Computed values

Within r2SCAN+rVV10, ordered SrRhGe0.5Si0.5 [P4mm, No. 99] is found to have a layer strain upon isolation from the bulk of 0.0 %, a bulk interlayer spacing of 8.74 Å and a shortest interatomic distance between layers of 4.45 Å.

Within r2SCAN+rVV10, Bi2InSe4 [R-3m, No. 166] is found to have a layer strain upon isolation from the bulk of -0.5 %, a bulk interlayer spacing of 12.97 Å and a shortest interatomic distance between layers of 3.60 Å.